| compound | space group | functional | result |
|---|---|---|---|
| Zr4C2O | C2/m | r2SCAN | crystal elongation from the Wulff construction 1.01; flatness of the equilibrium crystal shape 1.18; percentage area of the main crystallographic form in the equilibrium habit 42 %; area-weighted mean surface energy from the Wulff construction 1.908 J/m2; energy of formation for a particle 5 nanometres in size -1.196 eV/atom; Wulff shape sphericity Ψ 0.89 |
| Hf8HgZn2C6Bi | P2_1/m | r2SCAN | crystal elongation from the Wulff construction 1.19; flatness of the equilibrium crystal shape 3.74; percentage area of the main crystallographic form in the equilibrium habit 67 %; area-weighted mean surface energy from the Wulff construction 0.94 J/m2; energy of formation for a particle 5 nanometres in size -0.648 eV/atom; Wulff shape sphericity Ψ 0.65 |
| Hf3Fe2Si3 | Cmcm | r2SCAN | crystal elongation from the Wulff construction 1.03; flatness of the equilibrium crystal shape 1.191; percentage area of the main crystallographic form in the equilibrium habit 26 %; area-weighted mean surface energy from the Wulff construction 2.14 J/m2; energy of formation for a particle 5 nanometres in size -0.440 eV/atom; Wulff shape sphericity Ψ 0.94 |
| Nd2RhSi3 | P6/mmm | r2SCAN+rVV10 | crystal elongation from the Wulff construction 1; flatness of the equilibrium crystal shape 1.082; area-weighted mean surface energy from the Wulff construction 1.52 J/m2; energy of formation for a particle 5 nanometres in size -0.734 eV/atom; Wulff shape sphericity Ψ 0.93 |